First-principles data

At the r2SCAN level, Ta4GaC3 [P6_3/mmc] shows a ΔE_hull of 0.0 meV per atom, an atomisation energy per atom of 7.85 eV/atom, a DOS(EF) of 0.30 per eV per atom, a bare linear specific-heat coefficient γb of 5.68 mJ/(mol K²), a ρ of 13.58 g/cc and a ΔEf with SOC of -0.656 eV/atom. According to PET-MAD, harmonic, at constant volume, on a structure that the potential relaxed and DFT didn't, La2Mg3N4 [P63/mmc] has a harmonic vibrational heat capacity at T = 298 K using a machine-learning force field (MLFF) of 186.3 J/(mol K).